DFT results

GdSi (space group Pnma)
functional: LDA
formation energy from the elements: -0.9 eV/atom

Ba4NpSe6 (space group R-3c)
functional: r²SCAN+rVV10
EFG tensor eigenvalue Vzz for Se: 2.11 ×10²¹ V/m²
quadrupole asymmetry parameter for selenium: 0.77

tetragonal Al4 Cd1 S1 Sb4 (space group I4̄, #82)
functional: HSE06
computed smallest direct band-gap energy Eg,dir: 1.67 eV
D_calc: 4.38 g cm⁻³
formation energy ΔEcp relative to the most competing phases: 77 meV/atom

monoclinic O8 Sc1 Te2 V1 (space group P2₁/c, #14)
functional: HSE06
computed smallest direct band-gap energy Eg,dir: 3.99 eV
computed band-gap energy (incl. SOC): 3.99 eV
computed SOC-corrected minimum direct gap: 3.99 eV

orthorhombic intermetallic YRhAuAg (space group Pmmm, #47), point defect Ag_{Rh}×, 32-atom cell, from the pure elements
functional: PET-OMat-S (machine-learned potential)
energy of formation: 1.2 eV

tetragonal cesium rhodium telluride (CsRh₂₈Te₄) (space group P4/mmm, #123)
functional: r²SCAN+rVV10
shear modulus: 53 GPa
E-modulus: 128 GPa

rhombohedral Am2 N1 O1 (space group R3̄m, #166)
functional: r2SCAN
λ_dip (reflectance): 620 nm
reflectivity at the dip: 27 %

tetragonal C1 Ge2 Sn3 (space group I4̄m2, #119)
functional: HSE12s
lowest optical-branch frequency at the BZ center (negative for an imaginary mode): 54.36 1/cm

rhombohedral intermetallic CoCu₂Al₄ (space group R3̄m, #166), point defect Oᵢ×, 28-atom cell
functional: HSE06
total magnetic moment per cell: 6.518 μ_B
highest spin moment of any atom: 1.738 μ_B

monoclinic potassium sodium cerium sulfide (K₂Na₂CeS₄) (space group C2/m, #12)
functional: HSE06
computed E_gap: 2.2 eV

PdSi64 (space group R-3m)
functional: r2SCAN
elastic modulus c11: 196 GPa
elastic modulus c12: 54.3 GPa
elastic modulus c13: 42.4 GPa
elastic modulus c33: 202 GPa
elastic modulus c44: 60.0 GPa
elastic modulus c14: -11.9 GPa

orthorhombic lead oxide (PbO) (space group Pmn2₁, #31)
functional: r²SCAN+rVV10
mean vibrational wavenumber of the Pb sublattice: 88 1/cm
mean vibrational wavenumber of the O sublattice: 321 1/cm

pyrite-type PbO₂
functional: r2SCAN
incompressibility: 161 GPa
lab value: PbO2 (III): bulk modulus = 223 GPa

orthorhombic Cs2 Pd1 S1 Se1 (space group Imm2, #44)
functional: r²SCAN+rVV10
computed E_gap: 1.2 eV

orthorhombic copper zinc rhodium oxide (CuZnRhO₄) (space group Imma, #74), at 600 K
functional: r2SCAN
frequency at 50% cumulative lattice thermal conductivity for 100 nm grains: 84 1/cm
frequency at 90% cumulative lattice thermal conductivity for 100 nm grains: 215 1/cm

rhombohedral intermetallic MoPd₃ (space group R3̄m, #166), +6.75% shear strain between [1-100] and [11-20]
functional: r2SCAN
lowest optical-branch frequency at the BZ center (negative for an imaginary mode): 64.49 1/cm

triclinic copper gold fluoride (CuAu₂F₈) (space group P1̄, #2)
functional: r²SCAN+rVV10
monolayer EA: 6.56 eV
net magnetic moment of the monolayer: 1 μB per formula unit
monolayer thickness t (top to bottom atomic plane): 2.76 Å
center-to-center distance between adjacent layers in the bulk: 5.09 Å
d_min (interlayer, atom to atom): 2.66 Å

monoclinic intermetallic Rh₂GaAl₈ (space group C2/m, #12)
functional: r2SCAN
real dielectric function ε1(633 nm): 4.0
imaginary relative permittivity (2nk) at 633 nm: 35

C17H11BrN2 (space group P-1)
functional: r²SCAN+rVV10 shifted to the HSE06 gap
computed E_onset − Eg: 0.09 eV
direct absorption onset at α = 10 μm⁻¹: 2.47 eV
589 nm absorption coefficient due to k-conserving transitions: 0.00 per μm
ideal solar cell efficiency for a 0.5 μm thick absorber with direct absorption only: 13.1 %

NbSeS (space group R3m), 2 + 2 superlattice
functional: vdW-DF3-opt1
computed E_gap: 0.0 eV

monoclinic tantalum vanadium carbide (Ta₂V₂C₃) (space group C2/m, #12), (001) surface plane, 10.0 Å film
functional: HSE06
work function Φ: 3.6 eV

hexagonal N1 O2 Sn1 Y1 (space group P6₃cm, #185)
functional: r2SCAN
elastic modulus c11: 269 GPa
elastic modulus c12: 124 GPa
elastic modulus c13: 115 GPa
elastic modulus c33: 291 GPa
elastic modulus c44: 97.1 GPa

hexagonal intermetallic Mg₂Ni₃Zn (space group P6₃/mmc, #194)
functional: G₀W₀@r²SCAN
τe at 2 eV (G₀W₀): 5.3 fs
G0W0 electron inelastic mean free path at 2 eV: 4.1 nm
G0W0 electron inelastic mean free path at 5 eV: 1.2 nm
G0W0 hole lifetime at 2 eV: 1.8 fs
hole λ_inel (2 eV, G₀W₀): 0.24 nm

TiAl₃(112) (I4/mmm)/HfO₂(101̄) (P2₁/c) interface
functional: r²SCAN+rVV10
shortest interatomic distance across the interface: 1.88 Å
interface dipole: 0.737 eV

tetragonal Cu1 Eu1 F1 S1 (space group P4/nmm, #129)
functional: r2SCAN
distance to the convex hull: 61 meV/atom
energy of cohesion: 4.73 eV/atom
D_calc: 6.78 g cm⁻³

tetragonal calcium iron iridium germanide (CaFeIrGe₂) (space group I4̄m2, #119), +1.5% biaxial strain in the (100) plane
functional: PBEsol
magnetic moment: 0.2 μ_B/atom

monoclinic Ag2 Cd1 Se2 Sn1 Te2 (space group C2, #5)
functional: PBEsol
remark: doubtful: the gap is so narrow that the bands may be crossed or inverted
computed direct band gap: 0.040 eV

hexagonal intermetallic Mg₅Pd₂ (space group P6₃/mmc, #194), Cu at infinite dilution
functional: r2SCAN
remark: it replaces Pd
heat of solution ΔH_sol at the solubility limit: 0.06 eV
volume change of the host lattice: -2.4 Å³ per solute atom

cubic intermetallic ScMnCo₄ (space group F4̄3m, #216)
functional: OFR2
DOS near EF (about ±0.2 eV): 1.000 states/eV per atom
spin polarisation in the vicinity of the Fermi level: -73.05 %
highest spin moment of any atom: 3.660 μ_B

orthorhombic yttrium aluminum germanide (Y₂Al₂Ge) (space group Cmcm, #63)
functional: r2SCAN
PDOS(EF) of yttrium 4d orbitals per eV per atom of Y: 0.86
PDOS(EF) of aluminum 3p orbitals per eV per atom of Al: 0.23
PDOS(EF) of germanium 4s orbitals per eV per atom of Ge: 0.007
PDOS(EF) of germanium 4p orbitals per eV per atom of Ge: 0.10

Cu2Au5In (space group I4/mmm)
functional: r2SCAN
ε2 at 3 eV excluding the intraband (Drude) term: 8.8
ε2 at 5 eV excluding the intraband (Drude) term: 5.0

CaEu(CN2)Cl2 (space group Cm)
functional: HSE06
computed E_gap: 3.4 eV